Computed values

Cd3Be2SSe4 [Imm2, no. 44] was studied in GGA-PBEsol, where its S-wave velocity of the polycrystalline material equals 2.187 km s⁻¹ and its θD from elastic constants equals 258.7 K.